crystal, symmetry, theory, number of electrons outside the atoms per formula unit
orthorhombic SnRh2Ca6, "Immm, No. 71", r2SCAN, 0.45